First-principles data

OsO4 (space group I-42m) by HSE06+BSE -> lowest bright exciton energy 2.601 eV
PtN2O2 (space group R-3m) by HSE06+BSE -> lowest bright exciton energy 3.242 eV, n_BSE(589 nm) 2.420
hexagonal perovskite BaNiO3, +1.5% biaxial strain in the (10-10) plane by HSE06+BSE -> lowest bright exciton energy 2.699 eV
Na2LiRhH6 (space group P-3m1), +0.8% biaxial strain in the (0001) plane by HSE06+BSE -> lowest bright exciton energy 3.644 eV, n_BSE(589 nm) 2.056